DFT results

[r2SCAN] Fe4CoGa (#123): wavelength (dip in reflectance) = 460 nm, reflectance (dip in reflectance) = 51 %
[r2SCAN] LaNiRuSi2 (#119): wavelength (dip in reflectance) = 540 nm, reflectance (dip in reflectance) = 45 %